* monoclinic Al3Ga2O8 (space group C2/m), under uniaxial strain of -1% in the [100] direction: DFT (r2SCAN) D(E) averaged from about 0.4 eV below to about 0.4 eV above EF 0.378 states/eV per atom, energy relative to the unstrained structure 0.689 meV atom⁻¹, axial stress under uniaxial loading (tensile positive) -2.152 GPa
* tetragonal Al3MoTi4 (space group P4/mmm), neutral titanium-site vacancy (VTi), 32-atom supercell: r²SCAN+D3(BJ)-ATM D(E) averaged from about 0.4 eV below to about 0.4 eV above EF 0.611 states/eV per atom
* monoclinic Al3Ta5ZrC3 (space group Cm): DFT (r2SCAN) D(E) averaged from about 0.4 eV below to about 0.4 eV above EF 0.273 states/eV per atom, highest Γ-point phonon frequency of the simulation cell 695.9 1/cm, enthalpy of mixing ΔH_mix from the R3m end members Zr2AlC and Ta2AlC -11.94 meV atom⁻¹
* ZrTiPd4 (space group Cmmm): vdW-DF-cx D(E) averaged from about 0.4 eV below to about 0.4 eV above EF 0.620 states/eV per atom
* orthorhombic ordered Sn0.5Ge0.5 (space group Pmna): AM05 D(E) averaged from about 0.4 eV below to about 0.4 eV above EF 0.121 states/eV per atom
* tetragonal Cr4Mo2NbZrC4 (space group I4mm), at 7.5 GPa: hybrid DFT (HSE06) D(E) averaged from about 0.4 eV below to about 0.4 eV above EF 0.447 states/eV per atom
* orthorhombic InNi2La (space group Pmma): vdW-DF3-opt1 D(E) averaged from about 0.4 eV below to about 0.4 eV above EF 0.663 states/eV per atom
* orthorhombic Al4NiMn3 (space group Pmmm): DFT (PBEsol) D(E) averaged from about 0.4 eV below to about 0.4 eV above EF 0.797 states/eV per atom, spin polarization around the Fermi energy -59.09 %, largest on-site spin moment 1.958 μB